DFT results

| compound | symmetry | method | result |
|---|---|---|---|
| MgCu3B | Pm-3m, no. 221 | MACE-MPA-0 (machine-learned potential) | bulk modulus 99 GPa |
| Ba2Pd6ZnAs | C2/m, no. 12 | DFT (r2SCAN) | bulk modulus 76 GPa |
| Sc3IrPd2 | Cmmm, no. 65 | DFT (r2SCAN) | resistivity times mean free path along worst axis 11.3 ×10⁻¹⁶ Ω m² |
| TlSnBr3 | R-3, no. 148 | hybrid DFT (HSE06) | calculated smallest direct gap 3.113 eV |